Computed values

When a (10$\bar{1}$1)-oriented Pt$_{3}$CuAg$_{2}$ surface (P$\bar{3}$m1, trigonal) (a half-occupied layer of Cu termination above Pt) is calculated with r²SCAN, the average surface stress (f$_{xx}$ + f$_{yy}$)/2 (positive in tension) is 2.1 N/m.
We ran r²SCAN on the (001) surface of TbAgAs2 (Pnma) (ending in TbAgAs over As) and found that its average surface stress (f$_{xx}$ + f$_{yy}$)/2 (positive in tension) is 0.5 N/m.
We ran r²SCAN on a (001)-oriented Sr$_{2}$Cu(AsO$_{4}$)$_{2}$ surface (C2/m, monoclinic) (O termination above O and Sr) and found that its average surface stress (f$_{xx}$ + f$_{yy}$)/2 (positive in tension) is 0.7 N/m.
When a (011)-oriented BaAg$_{2}$In$_{5}$ surface (Immm, orthorhombic) (a half-occupied layer of Ba termination above In) is calculated with r²SCAN, the average surface stress (f$_{xx}$ + f$_{yy}$)/2 (positive in tension) is 1.0 N/m.